Al in place of Si at the interface of CoSi2(110) on Si(110), 1.59×10¹⁴ per cm²
functional: r2SCAN
remark: the contact is strongly strained; the reference site may not be converged; an idealized interface; this method failed its lab check
impurity energy at the interface relative to the Si interior: -1.24 eV
interface segregation energy with respect to a bulk-like site in CoSi2: -0.32 eV
transfer energy from bulk Si to bulk CoSi2: -0.91 eV

interface of AlAsSb (56.25% Sb) with HgZnSe (50% Hg), pseudomorphic on InP0.9375Sb0.0625(110)
functional: HSE06 with spin–orbit coupling
valence band offset (AlAs0.4375Sb0.5625 relative to Hg0.5Zn0.5Se): 0.622 eV
calculated Eg(AlAs0.4375Sb0.5625): 1.488 eV
calculated Eg(Hg0.5Zn0.5Se): 0.827 eV

Cu3NiTe4 [P-43m], on the lattice of Cu3ZnTe4
functional: PBEsol
N(E) within ~0.2 eV of EF: 0.636 states/eV per atom

Cs3Y3PuS8 [R-3m]
functional: r²SCAN+rVV10
E above hull: 8 meV per atom
cohesive energy: 5.02 eV per atom
mass density: 4.25 g cm⁻³
E_form (SOC): -2.109 eV per atom

La4Te3S [Cmmm]
functional: r²SCAN+rVV10
DOS at the Fermi level: 0.42 per eV per atom

W3MoSe4S4 [P-6m2], 600 K
functional: r²SCAN+rVV10
frequency at which the normalised accumulated lattice thermal conductivity for 100 nm crystallites reaches 50%: 99 cm-1
frequency at which the normalised accumulated lattice thermal conductivity for 100 nm crystallites reaches 90%: 142 cm-1

Zr9Pt11 [I4/m]
functional: r2SCAN
DOS at the Fermi level: 0.57 per eV per atom

Be2TeSe [I-42d]
functional: r²SCAN+rVV10
mass density: 4.75 g cm⁻³
energy relative to the most stable decomposition products: 27 meV per atom
cohesive energy: 3.92 eV per atom

Cu4AuZn [P6/mmm]
functional: r2SCAN
reflectance (λ = 450 nm): 56 %
reflectance (λ = 550 nm): 69 %
reflectance (λ = 633 nm): 79 %
reflectance (λ = 650 nm): 80 %

orthorhombic TiGe2(001)/cubic CaSe(100) interface
functional: r²SCAN+rVV10 with HSE06 band edges
remark: this method failed a lab check: a barrier's change between two metals on one substrate
Ec − EF at the interface: 1.02 eV
EF − Ev at the interface: 1.83 eV

Ni4GaAl3 [P4/mmm]
functional: r2SCAN
⟨ε2^inter⟩ (800–2500 nm): 3.2

Zr4Ag3Au [P4mm]
functional: r2SCAN
minimum Ag–Ag interatomic distance: 2.88 Å
nearest-neighbour bond length d(Zr–Au): 2.89 Å
nearest-neighbour bond length d(Zr–Ag): 2.92 Å